First-principles data

Formula, Symmetry, Case, Method, "Anisotropic Migdal–Eliashberg critical temperature T_c (r²SCAN, SOC-corrected where applicable) [K]"
Mg1 O1 Sc2, No. 194, spin-orbit: if heavy, anisotropic Eliashberg theory in r2SCAN, 0.2
Ga3 Ho2 Si1, No. 191, spin-orbit: if heavy, anisotropic Eliashberg theory in r2SCAN, 0.5
Al2 B2 Ru3, No. 65, -, anisotropic Eliashberg theory in r2SCAN, 11.7
Nb3Rh, Pm-3n, -, anisotropic Eliashberg theory in r2SCAN, 0.4
Zr3SiO, Cmcm, -, anisotropic Eliashberg theory in r2SCAN, 0.0
Tb3Ni4Si4, Immm, -, anisotropic Eliashberg theory in r2SCAN, 2.0